DFT results

According to rMS-RPBEl, Cu3Zn (P-6m2, no. 187) has a cell volume (Z = 1) of 48.20 Å³ and a volume per atom of 12.05 Å³. At the r2SCAN+D3(BJ)+SOC level, CuGa2AsS2 (I-4m2, no. 119) shows a cell volume (Z = 2) of 235.9 Å³.